## F₄NaSb (P2₁/c, No. 14)
r2SCAN+rVV10 results
calculated monolayer band gap: 5.17 eV
calculated minimum direct band gap of the monolayer: 5.18 eV
calculated monolayer bandgap with SOC: 5.13 eV

## BaNiSi (P4/nmm)
r2SCAN+rVV10 results
calculated monolayer band gap: 0.00 eV

## HIPaTe (R3m, No. 160)
r2SCAN+rVV10 results
calculated monolayer band gap: 0.00 eV
calculated single-layer bandgap for one spin direction: 1.97 eV

## BrFHg₂ (Cm, No. 8)
r2SCAN+rVV10 results
calculated monolayer band gap: 2.86 eV
calculated minimum direct band gap of the monolayer: 3.01 eV
calculated monolayer bandgap with SOC: 2.84 eV